Simulation summary

scandium monotelluride [Fm-3m, No. 225]; G0W0@r2SCAN; inelastic mean free path of electrons at 5 eV by G0W0 0.7 nm